[r2SCAN+rVV10] KCsGeBr4 in I4mm: V/N = 36.1 Å3/atom
[r²SCAN] OsNaO3 in P2_1/m: V/N = 10.8 Å3/atom
[PBEsol] Ge7S5Se2 in C2/m: V/N = 19.7 Å3/atom
[r2SCAN+D3(BJ)-ATM] MgSe2 in Pnnm: V/N = 22.9 Å3/atom